According to DFT (r2SCAN), La3Pt4Zn4 (Immm, orthorhombic) has a phonon entropy at 50 K of 86 J/(mol K), a phonon entropy at 100 K of 213 J/(mol K), a phonon entropy at 200 K of 383 J/(mol K), a phonon entropy at 298 K of 488 J/(mol K), a phonon entropy at 600 K of 678 J/(mol K) and a phonon entropy at 1000 K of 817 J/(mol K).
According to r2SCAN+rVV10, Ba2Ca2Sb2O (I4/mmm, tetragonal) has a phonon entropy at 50 K of 37.8 J/(mol K), a phonon entropy at 100 K of 105.7 J/(mol K), a phonon entropy at 200 K of 204.4 J/(mol K), a phonon entropy at 298 K of 269.5 J/(mol K), a phonon entropy at 600 K of 388.5 J/(mol K) and a phonon entropy at 1000 K of 476.7 J/(mol K).
At the DFT (r2SCAN) level, ZrCuGe2 (P4/nmm, tetragonal) shows a phonon entropy at 50 K of 9.2 J/(mol K), a phonon entropy at 100 K of 40.0 J/(mol K), a phonon entropy at 200 K of 93.6 J/(mol K), a phonon entropy at 298 K of 130.4 J/(mol K), a phonon entropy at 600 K of 198.0 J/(mol K) and a phonon entropy at 1000 K of 248.4 J/(mol K).
At the r2SCAN+rVV10 level, Ga4GeSb2Te (I-42m, tetragonal) shows a phonon entropy at 50 K of 44.0 J/(mol K), a phonon entropy at 100 K of 116.0 J/(mol K), a phonon entropy at 200 K of 226.4 J/(mol K), a phonon entropy at 298 K of 300.0 J/(mol K), a phonon entropy at 600 K of 435.2 J/(mol K) and a phonon entropy at 1000 K of 536.8 J/(mol K).
At the r2SCAN+rVV10 level, Sr5N2Se2 (C2/m) shows a phonon entropy at 50 K of 41.4 J/(mol K), a phonon entropy at 100 K of 119.7 J/(mol K), a phonon entropy at 200 K of 240.3 J/(mol K), a phonon entropy at 298 K of 321.3 J/(mol K), a phonon entropy at 600 K of 472.5 J/(mol K) and a phonon entropy at 1000 K of 585.9 J/(mol K).
According to r2SCAN+rVV10, Ge8Te7Se (R3m, rhombohedral) has a phonon entropy at 50 K of 117 J/(mol K), a phonon entropy at 100 K of 302 J/(mol K), a phonon entropy at 200 K of 549 J/(mol K), a phonon entropy at 298 K of 702 J/(mol K), a phonon entropy at 600 K of 978 J/(mol K) and a phonon entropy at 1000 K of 1181 J/(mol K).
According to r2SCAN+rVV10, Ga2TeSeS (Cc, monoclinic) has a phonon entropy at 50 K of 26.0 J/(mol K), a phonon entropy at 100 K of 68.5 J/(mol K), a phonon entropy at 200 K of 134.5 J/(mol K), a phonon entropy at 298 K of 179.0 J/(mol K), a phonon entropy at 600 K of 263.0 J/(mol K) and a phonon entropy at 1000 K of 326.0 J/(mol K).
According to DFT (r2SCAN), Ba3AlO4 (Pnma, orthorhombic) has a phonon entropy at 50 K of 28.8 J/(mol K), a phonon entropy at 100 K of 83.2 J/(mol K), a phonon entropy at 200 K of 168.8 J/(mol K), a phonon entropy at 298 K of 231.2 J/(mol K), a phonon entropy at 600 K of 356.8 J/(mol K) and a phonon entropy at 1000 K of 455.2 J/(mol K).